1. Cd5HgSe6 [P3m1]: DFT (r2SCAN) frequency of the lowest Γ-point optical mode (negative values denote imaginary frequencies) 18.30 cm-1, lattice thermal conductivity (κ_xx + κ_yy + κ_zz)/3 at 300 K 2.079 W/(m·K), in-plane (⊥ c) lattice thermal conductivity at 300 K 2.367 W/(m·K), isotopically pure lattice thermal conductivity κ_pure at 300 K, averaged over x, y and z 2.103 W/(m·K)
2. rhombohedral CsTlO2 [R-3m, rhombohedral], (0001)-plane biaxial strain: -2.25%, cell clamped out of plane: DFT (LDA) frequency of the lowest Γ-point optical mode (negative values denote imaginary frequencies) 57.71 cm-1, average high-frequency dielectric constant 5.506, static refractive index n(0) averaged over directions 2.346
3. Hf2IrCo3 [R-3m]: DFT-PBEsol (remark: doubtful: it relaxed to a cell whose proportions differ from the given one's by over 8%) frequency of the lowest Γ-point optical mode (negative values denote imaginary frequencies) 64.77 cm-1
4. orthorhombic Nb2Ir3 [Immm, orthorhombic]: DFT-PBEsol frequency of the lowest Γ-point optical mode (negative values denote imaginary frequencies) 88.69 cm-1
5. TaCr2SiC4 [P3m1], at 4.5 GPa: DFT-PBEsol frequency of the lowest Γ-point optical mode (negative values denote imaginary frequencies) 82.57 cm-1
6. trigonal MgBe5S2Te4 [P3m1, trigonal]: MACE-MPA-0 (machine-learned potential) frequency of the lowest Γ-point optical mode (negative values denote imaginary frequencies) 26.23 cm-1
7. trigonal MgYAu2Cd2 [P-3m1, trigonal], (0001)-plane biaxial strain: +1.5%, cell clamped out of plane: DFT (r2SCAN) frequency of the lowest Γ-point optical mode (negative values denote imaginary frequencies) 42.58 cm-1
8. rhombohedral LaHCl2 [R3m, rhombohedral]: rVV10 frequency of the lowest Γ-point optical mode (negative values denote imaginary frequencies) 146.4 cm-1
9. tetragonal Ga2AlP2As [I-4m2, tetragonal], under 3 GPa pressure: DFT (r2SCAN) frequency of the lowest Γ-point optical mode (negative values denote imaginary frequencies) 88.48 cm-1, lattice thermal conductivity (κ_xx + κ_yy + κ_zz)/3 at 300 K 36.23 W/(m·K), in-plane (⊥ c) lattice thermal conductivity at 300 K 39.98 W/(m·K), isotopically pure lattice thermal conductivity κ_pure at 300 K, averaged over x, y and z 36.90 W/(m·K)
10. tetragonal RhNi2Ag3 [P4/mmm, tetragonal]: hybrid DFT (HSE06) (remark: doubtful) frequency of the lowest Γ-point optical mode (negative values denote imaginary frequencies) 70.92 cm-1
11. trigonal ordered ReS0.5Se1.5 [P-3m1, trigonal]: rVV10 frequency of the lowest Γ-point optical mode (negative values denote imaginary frequencies) -222.7 cm-1
12. HRhS2 [Pmn21]: r2SCAN+D3(BJ) frequency of the lowest Γ-point optical mode (negative values denote imaginary frequencies) 98.69 cm-1